AlNi2Y2 [Immm, No. 71] by GGA-PBEsol -> conventional cell volume (10 atoms) 181.6 Å³
LuNi [Pnma, No. 62] by r²SCAN -> cell volume V 147.4 Å³, number of formula units Z 4